monoclinic Li3InCl6 by r2SCAN meta-GGA → average volume per atom 21.3 A^3/atom
Sr2Mg2Sb3As (space group P4mm, tetragonal) by r2SCAN meta-GGA → heat of formation -0.91 eV/atom
Pb2VMoO6 (space group P21/c, monoclinic) by r²SCAN+U → heat of formation -1.87 eV/atom
BiMnO3 (space group R-3, rhombohedral) by r²SCAN+U → mass density 8.36 g/cm3; vs measured: BiMnO3 (perovskite): density 8.43 g/cm³ (from unit-cell volume)
Na2(NO3)I (space group R32, rhombohedral) by the Bethe-Salpeter equation for an X-ray absorption spectrum (on r²SCAN's bands) → O K-edge XANES first-peak cross section (BSE) 2.444 Mb
Al2VO4(PO4) (space group P1, triclinic) by r2SCAN meta-GGA → mass density 2.51 g/cm3, formation energy with respect to competing phases 29 meV/atom, atomization energy per atom 5.99 eV/atom
LiCr2F6 (space group P42nm, tetragonal) by r²SCAN+U → largest local moment 3.10 Bohr magnetons, saturation magnetisation μ_0M_s 0.00 T, energy gain of the FM state over the most stable alternative spin configuration -1.1 meV per magnetic atom
Mo2ZrTiN4 (space group P4mm, tetragonal) by GGA-PBE → N(E) within ~0.2 eV of E_F 0.634 states/eV per atom
TlBiSe2 (space group R-3m, rhombohedral) by r²SCAN+rVV10 → heat of formation -0.42 eV/atom
CuZn2AlS4 (space group I-4) by r2SCAN meta-GGA → heat of formation -0.97 eV/atom
BiBr3 (space group P21/c, monoclinic) by HSE06+D3 → computed direct band gap 3.46 eV, mass density 6.20 g/cm3, formation energy with respect to competing phases 7 meV/atom; vs measured: density 5.7 g/cm³ (298 K)
PdSnS (space group P213, cubic) by r²SCAN+rVV10 → mass density 7.36 g/cm3, formation energy with respect to competing phases -27 meV/atom, atomization energy per atom 4.23 eV/atom
K2PdBr4 (space group P4/mmm, tetragonal), +3% [001] uniaxial strain by GGA-PBEsol → lowest zone-centre optic mode frequency (negative when imaginary) 44.92 cm-1
Be(HF2)F (space group I212121, orthorhombic) by GGA-PBE → mass density 1.52 g/cm3, formation energy with respect to competing phases 1 meV/atom, atomization energy per atom 4.46 eV/atom
MoCoAgCu (space group F-43m, cubic) by revPBE (remark: doubtful: it includes the strain energy of another functional's geometry) → heat of formation 0.49 eV/atom
ZnGeAsP (space group Cc) by r2SCAN meta-GGA → electron band mass 0.20 m0
HgIn4P4S (space group R3m, rhombohedral) by r²SCAN+rVV10 → static k value 14.5
Y4BiAsO4 (space group C2/m, monoclinic), -4.5% [010] uniaxial strain by vdW-DF → computed band-gap energy 0.00 eV
Ac2NiMnO6 (space group R-3), transition: Curie by PBE+U linear response, mean field → mean-field Curie temperature from linear-response theory 565 K
AlBN2 (space group Pm, monoclinic), shear strain of +5.4% between the [010] and [100] directions by GW (G0W0@PBE) → computed minimum direct energy gap 4.580 eV
Mn2GeIrO6 (space group R3, rhombohedral) by r²SCAN+U → net magnetic moment μ 0.90 μ_B/atom
Cd2In2O5 (space group P-3m1, trigonal), constrained to the Cd2Au2O5 lattice by RPBE+D3 → computed band-gap energy 0.17 eV
Co3Ni3Pt2 (space group R-3m), double counting: fixed, kelvin: 600 by PBEsol+DMFT at 600 K with a fixed double counting → share of the density of states projected onto magnetic ions at the poorer gap edge in dynamical mean-field theory (0 if there is no gap or a wide band sets it) 0.0 %
Na3NiSbO5 (space group C2/m, monoclinic), double counting: following, kelvin: 600 by PBEsol+DMFT at 600 K → share of the density of states projected onto magnetic ions at the poorer gap edge in dynamical mean-field theory (0 if there is no gap or a wide band sets it) 0.0 %